Q: What does r2SCAN, against HSE06's band edges give for Ca replacing Y (Ca(Y)) in orthorhombic SrY2O4 (strontium yttrium oxide) in Pnma?
A: The min(ET − EV, EC − ET) for the deepest defect level is 0.97 eV and the acceptor level above the VBM is 0.97 eV.

Task: estimate the r2SCAN+rVV10, against HSE06's band edges result for Ge on As's site in In4As3P in Pmm2.
Answer: min(ET − EV, EC − ET) for the deepest defect level 0.17 eV and acceptor level above the VBM 0.17 eV

Task: estimate the a hydrogen-like model (on r2SCAN's band mass) result for interstitial Mg in orthorhombic ZnGeN2 in Pna21 (remark: a hydrogen-like estimate).
Answer: min(ET − EV, EC − ET) for the deepest defect level 0.11 eV

Q: What does a hydrogen-like model (on r2SCAN's band mass) give for Li replacing Zn (Li(Zn)) in orthorhombic Zn3WN4 in Pmn21 (remark: a hydrogen-like estimate)?
A: The min(ET − EV, EC − ET) for the deepest defect level is 0.12 eV and the acceptor level above the VBM is 0.12 eV.

Q: What does r2SCAN, against HSE06's band edges give for Be replacing B (Be(B)) in cubic CuBC4N4 (copper(I) tetracyanoborate) in P-43m?
A: The min(ET − EV, EC − ET) for the deepest defect level is 1.51 eV, the acceptor level above the VBM is 1.51 eV, the classical capture barrier is 2.91 eV and the peak position of the acceptor luminescence band is 2.69 eV.